We ran GGA-PBEsol on ZnRhMg [I4mm, no. 107] and found that its lowest ω_opt(Γ) (< 0 if imaginary) is 171.7 cm^-1, its basal-plane resistivity due to electron-phonon scattering at 300 K is 12.22 μΩ·cm, its 300 K lattice-scattering resistivity along c is 7.723 μΩ·cm, its dimensionless electron–phonon coupling λel-ph is 0.227 and its average distance an electron travels between collisions at 300 K is 14.25 nm.
We ran r²SCAN on Zn₄HgTe₅ [R3m, no. 160] (at 0.5 GPa) and found that its lowest ω_opt(Γ) (< 0 if imaginary) is 20.50 cm^-1.